| formula | space group | system | theory | result |
|---|---|---|---|---|
| SiCl3 | R-3 | - | HSE06+BSE | lowest direct exciton binding energy 2.072 eV; energy of the first bright exciton 4.446 eV; refractive index at 589 nm including excitonic effects 1.754 |
| Cu<sub>2</sub>MnSiS<sub>3</sub>Se | Cm | P = 5 GPa | PBEsol+DMFT | max. long-lived d moment (PM state) 4.760 Bohr magnetons; maximum equal-time d-shell moment 4.786 Bohr magnetons |